Simulation summary

CsLaP4O12 in P21, no. 4 was studied in BLYP, where its unit-cell volume equals 628.9 Å³ and its number of atoms in the cell equals 36.
Within DFT-r2SCAN, GaAl7As8 in P-4m2, no. 115 is found to have a unit-cell volume (16 atoms) of 365.9 Å³ and a volume per atom of 22.87 Å³.
Within DFT-r2SCAN, L12 TiIr3 is found to have a unit-cell volume (4 atoms) of 57.40 Å³ and a volume per atom of 14.35 Å³.
Within DFT-r2SCAN, tetragonal cesium lead bromide is found to have a unit-cell volume (Z = 2) of 407.8 Å³.